1. half-Heusler TiNiGe [F-43m]: PET-OMAD-S (machine-learned potential) mean linear thermal expansion coefficient at 300 K 8.696 10⁻⁶/K, mean Grüneisen parameter at 300 K 1.495, heat capacity at constant pressure at 300 K 68.67 J/(mol K), entropy at 298.15 K 78.39 J/(mol K)
2. a-As–Sb–Se (43 at.% As, 18 at.% Sb and 39 at.% Se): r2SCAN+rVV10 (remark: a learned potential made the glass) vibrational entropy at 300 K 5.05 k_B per atom, zero-point energy 24.9 meV/atom
3. In2GeSe5 [Cmc21]: PET-MAD, harmonic, at constant volume, on a structure that the potential relaxed and DFT didn't harmonic heat capacity at 298 K by a learned potential 190.4 J/(mol K)
4. Cu3Sn alloyed with Zn at 4 of 10 Sn positions: r2SCAN meta-GGA volume change on forming from the elements -6.76 %, heat of formation -0.0219 eV/atom, energy above competing phases 0.016 eV/atom
5. Sc2AlN3 [Pmmm]: PET-OMAD-S (machine-learned potential) lowest optical phonon at the zone centre (negative if imaginary) 114.8 cm⁻¹, mean linear thermal expansion coefficient at 300 K 11.59 10⁻⁶/K, mean Grüneisen parameter at 300 K 2.472, heat capacity at constant pressure at 300 K 114.66 J/(mol K), entropy at 298.15 K 95.10 J/(mol K)
6. Ti2AlN [R3m]: PBEsol+DMFT electronic heat capacity coefficient γ 5.128 mJ/(mol K²) [measured: Ti2AlN (MAX phase, P63/mmc): Sommerfeld coefficient = 5.92 mJ/(mol K²) (low-temperature heat capacity)]
7. Pt2MnSi [Cmcm]: r2SCAN meta-GGA energy above hull 2 meV/atom, cohesive energy 5.54 eV/atom, states at Fermi level 0.23 per eV per atom, unenhanced Sommerfeld coefficient 2.12 mJ/(mol K²), density 13.17 g/cm³, formation energy with spin-orbit coupling -0.701 eV/atom
8. WMoSi2 [Imm2]: PBEsol+DMFT electronic heat capacity coefficient γ 3.640 mJ/(mol K²)
9. Sc2Ru3Sn [P-3m1]: r2SCAN meta-GGA energy above hull 0.0 meV/atom, cohesive energy 5.59 eV/atom, states at Fermi level 0.67 per eV per atom, unenhanced Sommerfeld coefficient 9.42 mJ/(mol K²), density 8.73 g/cm³, formation energy with spin-orbit coupling -0.552 eV/atom
10. HfMo2Si6 [C222]: PBEsol+DMFT electronic heat capacity coefficient γ 4.608 mJ/(mol K²)
11. Ti2HfMoSe8 [Cm]: PBEsol+DMFT electronic heat capacity coefficient γ 12.68 mJ/(mol K²)
12. fluorite-type cobalt disilicide, spin-orbit: if heavy: r2SCAN with the coupling to phonons Sommerfeld coefficient γ in r2SCAN, with any correction for spin-orbit coupling 3.15 mJ/(mol K²) [measured: Sommerfeld coefficient = 3.69 mJ/(mol K²) (low-temperature specific heat)]
13. VMo [Pm-3m]: PBEsol+DMFT electronic heat capacity coefficient γ 3.448 mJ/(mol K²)
14. Mn2Ru(CN)6 [P-31m]: r2SCAN meta-GGA isochoric heat capacity (50 K) 44 J/(mol K), isochoric heat capacity (100 K) 116 J/(mol K), isochoric heat capacity (200 K) 213 J/(mol K), isochoric heat capacity (298 K) 261 J/(mol K), isochoric heat capacity (600 K) 314 J/(mol K), isochoric heat capacity (1000 K) 342 J/(mol K)
15. NbCo2B2 [Fmmm]: PBEsol+DMFT electronic heat capacity coefficient γ 8.810 mJ/(mol K²)
16. La3Au4Al2 [C2/m]: r2SCAN meta-GGA energy above hull 4 meV/atom, cohesive energy 4.49 eV/atom, states at Fermi level 0.71 per eV per atom, unenhanced Sommerfeld coefficient 15.03 mJ/(mol K²), density 9.76 g/cm³, formation energy with spin-orbit coupling -0.887 eV/atom
17. Hf3CuC [Cmcm]: r2SCAN meta-GGA energy above hull 0.0 meV/atom, cohesive energy 6.67 eV/atom, states at Fermi level 0.39 per eV per atom, unenhanced Sommerfeld coefficient 4.55 mJ/(mol K²), density 12.38 g/cm³, formation energy with spin-orbit coupling -0.559 eV/atom
18. CoCu [P4/nmm], pressurized to 10 GPa: PBEsol+DMFT electronic heat capacity coefficient γ 25.20 mJ/(mol K²)
19. LaY4S5 [Immm]: r2SCAN meta-GGA energy above hull 18 meV/atom, cohesive energy 5.80 eV/atom, states at Fermi level 0.48 per eV per atom, unenhanced Sommerfeld coefficient 11.3 mJ/(mol K²), density 4.95 g/cm³
20. W3TiN4 [Pm]: PBEsol+DMFT electronic heat capacity coefficient γ 3.016 mJ/(mol K²)
21. Ir2CoPdSi2 [P3m1], (0001)-plane biaxial strain: -2%: PBEsol+DMFT electronic heat capacity coefficient γ 32.682 mJ/(mol K²)
22. TiNiZnAl [F-43m]: r2SCAN meta-GGA energy above hull 65 meV/atom, cohesive energy 4.04 eV/atom, states at Fermi level 0.46 per eV per atom, unenhanced Sommerfeld coefficient 4.32 mJ/(mol K²), density 6.14 g/cm³
23. Ca6SnO8 [Fm-3m]: r2SCAN meta-GGA vibrational entropy (50 K) 10 J/(mol K), vibrational entropy (100 K) 56 J/(mol K), vibrational entropy (200 K) 182 J/(mol K), vibrational entropy (298 K) 292 J/(mol K), vibrational entropy (600 K) 528 J/(mol K), vibrational entropy (1000 K) 712 J/(mol K)
24. TaV8W3 [P3m1]: r2SCAN meta-GGA energy above hull 26 meV/atom, cohesive energy 5.84 eV/atom, states at Fermi level 0.53 per eV per atom, unenhanced Sommerfeld coefficient 15.0 mJ/(mol K²), density 11.04 g/cm³, formation energy with spin-orbit coupling -0.062 eV/atom